## Mg₂Hg₂Se₃S (Pm, No. 6)
DFT (r2SCAN) results
unit cell volume: 215.4 Å³
number of formula units Z: 1

## AgPbAlTe₃ (Cm, No. 8)
r2SCAN+rVV10 results
volume of the unit cell: 405.4 Å³
number of formula units Z: 2

## Mo₂O₃ (molybdenum sesquioxide) (Pbca, No. 61)
r2SCAN+U results
volume of the unit cell (40 atoms): 473.2 Å³

## HfTi5C3 (C2/m)
DFT (r2SCAN) results
volume of the conventional unit cell: 493.2 Å³
number of formula units Z: 4

## tetragonal strontium nickel tungstate
r2SCAN+U results
volume of the conventional unit cell (Z = 2): 245.8 Å³

## Au₂In₂SSe₃ (C2, No. 5)
DFT-LDA results
conventional cell volume (16 atoms): 387.5 Å³

## NbHf₂VO₈ (C222, No. 21)
DFT (PBEsol) results
unit-cell volume (24 atoms): 309.9 Å³

## Sc₂GeS₅ (Cmmm, No. 65)
r2SCAN+rVV10 results
unit cell volume: 1388 Å³
number of atoms in the cell: 64

## Zn₅SeTe₄ (I4̄m2, No. 119)
PET-MAD-S 1.6 (machine-learned potential) results
conventional cell volume: 546.4 Å³
number of formula units Z: 2

## BaMgS₂ (Cmcm, No. 63)
r2SCAN+rVV10 results
unit cell volume: 416.2 Å³
number of formula units Z: 4

## Sc₂HfNiCu₂Al₃ (Ima2, No. 46)
DFT (r2SCAN) results
cell volume (Z = 4): 579.8 Å³
volume per atom: 16.10 Å³

## C8H7Br3N2O3 (P-1)
r2SCAN+rVV10 results
unit cell volume: 590.6 Å³
number of atoms in the cell: 46